Calculated properties

tetragonal Ba2HfO6Ti in P4mm, tetragonal, hole-type charge carriers by r2SCAN + SOC → Seebeck coefficient at 900 K and a carrier concentration of 1e+18 cm⁻³ 779 μV K⁻¹, Seebeck coefficient at 900 K and a carrier concentration of 1e+19 cm⁻³ 581 μV K⁻¹, Seebeck coefficient at 900 K and a carrier concentration of 1e+20 cm⁻³ 384 μV K⁻¹, Seebeck coefficient at 900 K and a carrier concentration of 1e+21 cm⁻³ 197 μV K⁻¹
brenkite (CCa2F2O3), negative charge carriers (e⁻) by r2SCAN + SOC → Seebeck coefficient at 900 K and a carrier concentration of 1e+18 cm⁻³ -809 μV K⁻¹, Seebeck coefficient at 900 K and a carrier concentration of 1e+19 cm⁻³ -611 μV K⁻¹, Seebeck coefficient at 900 K and a carrier concentration of 1e+20 cm⁻³ -412 μV K⁻¹, Seebeck coefficient at 900 K and a carrier concentration of 1e+21 cm⁻³ -210 μV K⁻¹
La2MgPtO6 in R-3, holes by HSE06 + SOC → Seebeck coefficient at 900 K and a carrier concentration of 1e+18 cm⁻³ 809 μV K⁻¹, Seebeck coefficient at 900 K and a carrier concentration of 1e+19 cm⁻³ 611 μV K⁻¹, Seebeck coefficient at 900 K and a carrier concentration of 1e+20 cm⁻³ 412 μV K⁻¹, Seebeck coefficient at 900 K and a carrier concentration of 1e+21 cm⁻³ 213 μV K⁻¹
TlPrTe2 in R-3m, holes by r2SCAN + SOC (remark: The undoped crystal's own electrons and holes change the coefficient by 10 μV/K or more up to 10¹⁸ per cm³ at 900 K, and the second set's often at heavier doping and lower temperature too. Those values hang on the gap, and on giving electrons and holes the same relaxation time. r2SCAN usually makes a gap too narrow. In the DFT code and without spin-orbit coupling, HSE06 gives these bands a gap of 0.95 eV) → Seebeck coefficient at 900 K and a carrier concentration of 1e+18 cm⁻³ 245 μV K⁻¹, Seebeck coefficient at 900 K and a carrier concentration of 1e+19 cm⁻³ 250 μV K⁻¹, Seebeck coefficient at 900 K and a carrier concentration of 1e+20 cm⁻³ 108 μV K⁻¹
cubic LiMg2Tl in Fm-3m, cubic, negative charge carriers (e⁻) by r2SCAN + SOC (remark: The undoped crystal's own electrons and holes change the coefficient by 10 μV/K or more up to 10²¹ per cm³ at 300 K, up to 10²¹ at 600 K and up to 10²¹ at 900 K, and the second set's often at heavier doping and lower temperature too. Those values hang on the overlap, and on giving electrons and holes the same relaxation time. r2SCAN can close a real gap. HSE06 gives these bands no gap) → Seebeck coefficient at 900 K and a carrier concentration of 1e+18 cm⁻³ -12 μV K⁻¹, Seebeck coefficient at 900 K and a carrier concentration of 1e+19 cm⁻³ -12 μV K⁻¹, Seebeck coefficient at 900 K and a carrier concentration of 1e+20 cm⁻³ -13 μV K⁻¹, Seebeck coefficient at 900 K and a carrier concentration of 1e+21 cm⁻³ -21 μV K⁻¹
double perovskite barium magnesium tungstate in Fm-3m, cubic, hole-type charge carriers by HSE06 + SOC → Seebeck coefficient at 900 K and a carrier concentration of 1e+18 cm⁻³ 858 μV K⁻¹, Seebeck coefficient at 900 K and a carrier concentration of 1e+19 cm⁻³ 660 μV K⁻¹, Seebeck coefficient at 900 K and a carrier concentration of 1e+20 cm⁻³ 462 μV K⁻¹, Seebeck coefficient at 900 K and a carrier concentration of 1e+21 cm⁻³ 264 μV K⁻¹
Li2MgPb in Fm-3m, holes by r2SCAN + SOC (remark: The undoped crystal's own electrons and holes change the coefficient by 10 μV/K or more up to 10²¹ per cm³ at 300 K, up to 10²¹ at 600 K and up to 10²¹ at 900 K, and the second set's often at heavier doping and lower temperature too. Those values hang on the overlap, and on giving electrons and holes the same relaxation time. r2SCAN can close a real gap. HSE06 gives these bands no gap) → Seebeck coefficient at 900 K and a carrier concentration of 1e+18 cm⁻³ 4 μV K⁻¹, Seebeck coefficient at 900 K and a carrier concentration of 1e+19 cm⁻³ 4 μV K⁻¹, Seebeck coefficient at 900 K and a carrier concentration of 1e+20 cm⁻³ 4 μV K⁻¹, Seebeck coefficient at 900 K and a carrier concentration of 1e+21 cm⁻³ 4 μV K⁻¹
hexagonal tricalcium silicate (Ca3SiO5) in P6_3mc, hexagonal, hole-type charge carriers by r2SCAN + SOC → Seebeck coefficient at 900 K and a carrier concentration of 1e+18 cm⁻³ 750 μV K⁻¹, Seebeck coefficient at 900 K and a carrier concentration of 1e+19 cm⁻³ 551 μV K⁻¹, Seebeck coefficient at 900 K and a carrier concentration of 1e+20 cm⁻³ 352 μV K⁻¹, Seebeck coefficient at 900 K and a carrier concentration of 1e+21 cm⁻³ 143 μV K⁻¹
ZnBeS2 in P-4m2, holes by HSE06 + SOC → Seebeck coefficient at 900 K and a carrier concentration of 1e+18 cm⁻³ 702 μV K⁻¹, Seebeck coefficient at 900 K and a carrier concentration of 1e+19 cm⁻³ 504 μV K⁻¹, Seebeck coefficient at 900 K and a carrier concentration of 1e+20 cm⁻³ 311 μV K⁻¹, Seebeck coefficient at 900 K and a carrier concentration of 1e+21 cm⁻³ 150 μV K⁻¹
Sb4Te3Se3 in Cm, holes by HSE06 + SOC → Seebeck coefficient at 900 K and a carrier concentration of 1e+18 cm⁻³ 42 μV K⁻¹, Seebeck coefficient at 900 K and a carrier concentration of 1e+19 cm⁻³ 165 μV K⁻¹, Seebeck coefficient at 900 K and a carrier concentration of 1e+20 cm⁻³ 210 μV K⁻¹, Seebeck coefficient at 900 K and a carrier concentration of 1e+21 cm⁻³ 78 μV K⁻¹
triclinic Bi6CaO20P4 in P-1, triclinic, negative charge carriers (e⁻) by r2SCAN + SOC → Seebeck coefficient at 900 K and a carrier concentration of 1e+18 cm⁻³ -751 μV K⁻¹, Seebeck coefficient at 900 K and a carrier concentration of 1e+19 cm⁻³ -552 μV K⁻¹, Seebeck coefficient at 900 K and a carrier concentration of 1e+20 cm⁻³ -354 μV K⁻¹, Seebeck coefficient at 900 K and a carrier concentration of 1e+21 cm⁻³ -152 μV K⁻¹
cubic Ca4P2Se in Fd-3m, cubic, hole-type charge carriers by HSE06 + SOC → Seebeck coefficient at 900 K and a carrier concentration of 1e+18 cm⁻³ 864 μV K⁻¹, Seebeck coefficient at 900 K and a carrier concentration of 1e+19 cm⁻³ 666 μV K⁻¹, Seebeck coefficient at 900 K and a carrier concentration of 1e+20 cm⁻³ 467 μV K⁻¹, Seebeck coefficient at 900 K and a carrier concentration of 1e+21 cm⁻³ 266 μV K⁻¹
orthorhombic cesium pertechnetate (CsTcO4) in Pnma, orthorhombic, hole-type charge carriers by r2SCAN + SOC (remark: The holes are so heavy that they may hop rather than move in bands, which the calculation assumes) → Seebeck coefficient at 900 K and a carrier concentration of 1e+18 cm⁻³ 914 μV K⁻¹, Seebeck coefficient at 900 K and a carrier concentration of 1e+19 cm⁻³ 716 μV K⁻¹, Seebeck coefficient at 900 K and a carrier concentration of 1e+20 cm⁻³ 517 μV K⁻¹, Seebeck coefficient at 900 K and a carrier concentration of 1e+21 cm⁻³ 319 μV K⁻¹
orthorhombic FeNbP in Pnma, orthorhombic, hole-type charge carriers by r2SCAN + SOC (remark: The undoped crystal's own electrons and holes change the coefficient by 10 μV/K or more up to 10²¹ per cm³ at 300 K, up to 10²¹ at 600 K and up to 10²¹ at 900 K, and the second set's often at heavier doping and lower temperature too. Those values, of which some even have their sign reversed, hang on the overlap, and on giving electrons and holes the same relaxation time. r2SCAN can close a real gap) → Seebeck coefficient at 900 K and a carrier concentration of 1e+18 cm⁻³ 1 μV K⁻¹, Seebeck coefficient at 900 K and a carrier concentration of 1e+19 cm⁻³ 1 μV K⁻¹, Seebeck coefficient at 900 K and a carrier concentration of 1e+20 cm⁻³ 1 μV K⁻¹, Seebeck coefficient at 900 K and a carrier concentration of 1e+21 cm⁻³ 5 μV K⁻¹
ZnHfF6 in Fm-3m, holes by r2SCAN + SOC → Seebeck coefficient at 900 K and a carrier concentration of 1e+18 cm⁻³ 851 μV K⁻¹, Seebeck coefficient at 900 K and a carrier concentration of 1e+19 cm⁻³ 652 μV K⁻¹, Seebeck coefficient at 900 K and a carrier concentration of 1e+20 cm⁻³ 454 μV K⁻¹, Seebeck coefficient at 900 K and a carrier concentration of 1e+21 cm⁻³ 255 μV K⁻¹
TlTbSe2 in R-3m, holes by hybrid DFT (HSE06) → Seebeck coefficient at 900 K and a carrier concentration of 1e+18 cm⁻³ 478 μV K⁻¹, Seebeck coefficient at 900 K and a carrier concentration of 1e+19 cm⁻³ 284 μV K⁻¹, Seebeck coefficient at 900 K and a carrier concentration of 1e+20 cm⁻³ 119 μV K⁻¹
tetragonal Ag2AlGaTe4 in I-4, tetragonal, negative charge carriers (e⁻) by r2SCAN + SOC → Seebeck coefficient at 900 K and a carrier concentration of 1e+18 cm⁻³ -500 μV K⁻¹, Seebeck coefficient at 900 K and a carrier concentration of 1e+19 cm⁻³ -317 μV K⁻¹, Seebeck coefficient at 900 K and a carrier concentration of 1e+20 cm⁻³ -178 μV K⁻¹, Seebeck coefficient at 900 K and a carrier concentration of 1e+21 cm⁻³ -76 μV K⁻¹
cubic rubidium hexabromotitanate(IV) (Rb2TiBr6) in Fm-3m, cubic, hole-type charge carriers by r2SCAN + SOC → Seebeck coefficient at 900 K and a carrier concentration of 1e+18 cm⁻³ 784 μV K⁻¹, Seebeck coefficient at 900 K and a carrier concentration of 1e+19 cm⁻³ 587 μV K⁻¹, Seebeck coefficient at 900 K and a carrier concentration of 1e+20 cm⁻³ 389 μV K⁻¹, Seebeck coefficient at 900 K and a carrier concentration of 1e+21 cm⁻³ 197 μV K⁻¹
trigonal MoS4W in P-3m1, trigonal, negative charge carriers (e⁻) by r2SCAN + SOC (remark: The undoped crystal's own electrons and holes change the coefficient by 10 μV/K or more up to 10¹⁸ per cm³ at 900 K, and the second set's often at heavier doping and lower temperature too. Those values hang on the gap, and on giving electrons and holes the same relaxation time. r2SCAN usually makes a gap too narrow. HSE06 gives these bands a gap of 1.33 eV) → Seebeck coefficient at 900 K and a carrier concentration of 1e+18 cm⁻³ -523 μV K⁻¹, Seebeck coefficient at 900 K and a carrier concentration of 1e+19 cm⁻³ -536 μV K⁻¹, Seebeck coefficient at 900 K and a carrier concentration of 1e+20 cm⁻³ -342 μV K⁻¹, Seebeck coefficient at 900 K and a carrier concentration of 1e+21 cm⁻³ -155 μV K⁻¹
orthorhombic Ba2Sn in Pnma, orthorhombic, negative charge carriers (e⁻) by r2SCAN + SOC (remark: The undoped crystal's own electrons and holes change the coefficient by 10 μV/K or more up to 10¹⁹ per cm³ at 600 K and up to 10¹⁹ at 900 K, and the second set's often at heavier doping and lower temperature too. Those values hang on the gap, and on giving electrons and holes the same relaxation time. r2SCAN usually makes a gap too narrow. HSE06 gives these bands a gap of 0.38 eV) → Seebeck coefficient at 900 K and a carrier concentration of 1e+18 cm⁻³ -83 μV K⁻¹, Seebeck coefficient at 900 K and a carrier concentration of 1e+19 cm⁻³ -143 μV K⁻¹, Seebeck coefficient at 900 K and a carrier concentration of 1e+20 cm⁻³ -167 μV K⁻¹, Seebeck coefficient at 900 K and a carrier concentration of 1e+21 cm⁻³ -88 μV K⁻¹
cubic cesium hexachlorotitanate (Cs2TiCl6) in Fm-3m, cubic, negative charge carriers (e⁻) by r2SCAN + SOC → Seebeck coefficient at 900 K and a carrier concentration of 1e+18 cm⁻³ -831 μV K⁻¹, Seebeck coefficient at 900 K and a carrier concentration of 1e+19 cm⁻³ -633 μV K⁻¹, Seebeck coefficient at 900 K and a carrier concentration of 1e+20 cm⁻³ -434 μV K⁻¹, Seebeck coefficient at 900 K and a carrier concentration of 1e+21 cm⁻³ -235 μV K⁻¹
monoclinic C2H6Ag2N12 in C2/c, monoclinic, hole-type charge carriers by HSE06 + SOC → Seebeck coefficient at 900 K and a carrier concentration of 1e+18 cm⁻³ 692 μV K⁻¹, Seebeck coefficient at 900 K and a carrier concentration of 1e+19 cm⁻³ 494 μV K⁻¹, Seebeck coefficient at 900 K and a carrier concentration of 1e+20 cm⁻³ 298 μV K⁻¹, Seebeck coefficient at 900 K and a carrier concentration of 1e+21 cm⁻³ 126 μV K⁻¹
filled skutterudite CeFe4P12 in Im-3, holes by r2SCAN + SOC (remark: The undoped crystal's own electrons and holes change the coefficient by 10 μV/K or more up to 10¹⁹ per cm³ at 600 K and up to 10²⁰ at 900 K, and the second set's often at heavier doping and lower temperature too. Those values hang on the gap, and on giving electrons and holes the same relaxation time. r2SCAN usually makes a gap too narrow) → Seebeck coefficient at 900 K and a carrier concentration of 1e+18 cm⁻³ 309 μV K⁻¹, Seebeck coefficient at 900 K and a carrier concentration of 1e+19 cm⁻³ 304 μV K⁻¹, Seebeck coefficient at 900 K and a carrier concentration of 1e+20 cm⁻³ 255 μV K⁻¹, Seebeck coefficient at 900 K and a carrier concentration of 1e+21 cm⁻³ 107 μV K⁻¹
hexagonal CaCdGe in P-62m, hexagonal, negative charge carriers (e⁻) by HSE06 + SOC → Seebeck coefficient at 900 K and a carrier concentration of 1e+18 cm⁻³ -72 μV K⁻¹, Seebeck coefficient at 900 K and a carrier concentration of 1e+19 cm⁻³ -77 μV K⁻¹, Seebeck coefficient at 900 K and a carrier concentration of 1e+20 cm⁻³ -114 μV K⁻¹, Seebeck coefficient at 900 K and a carrier concentration of 1e+21 cm⁻³ -103 μV K⁻¹
monoclinic Ca2GaGeP in P2_1/m, monoclinic, hole-type charge carriers by HSE06 + SOC → Seebeck coefficient at 900 K and a carrier concentration of 1e+18 cm⁻³ 89 μV K⁻¹, Seebeck coefficient at 900 K and a carrier concentration of 1e+19 cm⁻³ 158 μV K⁻¹, Seebeck coefficient at 900 K and a carrier concentration of 1e+20 cm⁻³ 141 μV K⁻¹
orthorhombic thallium metavanadate (TlVO3) in Pbcm, orthorhombic, negative charge carriers (e⁻) by r2SCAN + SOC (remark: The electrons are so heavy that they may hop rather than move in bands, which the calculation assumes) → Seebeck coefficient at 900 K and a carrier concentration of 1e+18 cm⁻³ -836 μV K⁻¹, Seebeck coefficient at 900 K and a carrier concentration of 1e+19 cm⁻³ -637 μV K⁻¹, Seebeck coefficient at 900 K and a carrier concentration of 1e+20 cm⁻³ -439 μV K⁻¹, Seebeck coefficient at 900 K and a carrier concentration of 1e+21 cm⁻³ -240 μV K⁻¹
Sn4TeS3 in Pm, holes by r2SCAN + SOC (remark: The undoped crystal's own electrons and holes change the coefficient by 10 μV/K or more up to 10¹⁸ per cm³ at 600 K and up to 10¹⁹ at 900 K, and the second set's often at heavier doping and lower temperature too. Those values hang on the gap, and on giving electrons and holes the same relaxation time. r2SCAN usually makes a gap too narrow. HSE06 gives these bands a gap of 0.66 eV) → Seebeck coefficient at 900 K and a carrier concentration of 1e+18 cm⁻³ 84 μV K⁻¹, Seebeck coefficient at 900 K and a carrier concentration of 1e+19 cm⁻³ 302 μV K⁻¹, Seebeck coefficient at 900 K and a carrier concentration of 1e+20 cm⁻³ 175 μV K⁻¹, Seebeck coefficient at 900 K and a carrier concentration of 1e+21 cm⁻³ 62 μV K⁻¹
tetragonal Ba2BiCa2OP in I4mm, tetragonal, negative charge carriers (e⁻) by HSE06 + SOC → Seebeck coefficient at 900 K and a carrier concentration of 1e+18 cm⁻³ -56 μV K⁻¹, Seebeck coefficient at 900 K and a carrier concentration of 1e+19 cm⁻³ -235 μV K⁻¹, Seebeck coefficient at 900 K and a carrier concentration of 1e+20 cm⁻³ -132 μV K⁻¹
half-Heusler CuMgSb, hole-type charge carriers by HSE06 + SOC → Seebeck coefficient at 900 K and a carrier concentration of 1e+18 cm⁻³ -1 μV K⁻¹, Seebeck coefficient at 900 K and a carrier concentration of 1e+19 cm⁻³ -1 μV K⁻¹, Seebeck coefficient at 900 K and a carrier concentration of 1e+20 cm⁻³ 2 μV K⁻¹, Seebeck coefficient at 900 K and a carrier concentration of 1e+21 cm⁻³ 31 μV K⁻¹
tetragonal HgO2Rb2 in I4/mmm, tetragonal, hole-type charge carriers by HSE06 + SOC → Seebeck coefficient at 900 K and a carrier concentration of 1e+18 cm⁻³ 857 μV K⁻¹, Seebeck coefficient at 900 K and a carrier concentration of 1e+19 cm⁻³ 659 μV K⁻¹, Seebeck coefficient at 900 K and a carrier concentration of 1e+20 cm⁻³ 461 μV K⁻¹, Seebeck coefficient at 900 K and a carrier concentration of 1e+21 cm⁻³ 264 μV K⁻¹
monoclinic CK3O8V in Cm, monoclinic, negative charge carriers (e⁻) by r2SCAN + SOC (remark: The electrons are so heavy that they may hop rather than move in bands, which the calculation assumes) → Seebeck coefficient at 900 K and a carrier concentration of 1e+18 cm⁻³ -791 μV K⁻¹, Seebeck coefficient at 900 K and a carrier concentration of 1e+19 cm⁻³ -593 μV K⁻¹, Seebeck coefficient at 900 K and a carrier concentration of 1e+20 cm⁻³ -394 μV K⁻¹, Seebeck coefficient at 900 K and a carrier concentration of 1e+21 cm⁻³ -189 μV K⁻¹
monoclinic N2SeTe2Y4 in C2/m, monoclinic, hole-type charge carriers by r2SCAN + SOC (remark: The undoped crystal's own electrons and holes change the coefficient by 10 μV/K or more up to 10¹⁸ per cm³ at 600 K and up to 10¹⁹ at 900 K, and the second set's often at heavier doping and lower temperature too. Those values hang on the gap, and on giving electrons and holes the same relaxation time. r2SCAN usually makes a gap too narrow. HSE06 gives these bands a gap of 1.05 eV) → Seebeck coefficient at 900 K and a carrier concentration of 1e+18 cm⁻³ 225 μV K⁻¹, Seebeck coefficient at 900 K and a carrier concentration of 1e+19 cm⁻³ 407 μV K⁻¹, Seebeck coefficient at 900 K and a carrier concentration of 1e+20 cm⁻³ 242 μV K⁻¹, Seebeck coefficient at 900 K and a carrier concentration of 1e+21 cm⁻³ 81 μV K⁻¹